Q: What does r²SCAN give for Na4NdPu3S8 (space group R-3m, no. 166)?
A: The sizes of spin moments without 4f moments (with spin-orbit coupling, Pu) is 4.57 μB and the net spin moment without 4f moments (with spin-orbit coupling) is 14.54 μB per formula unit.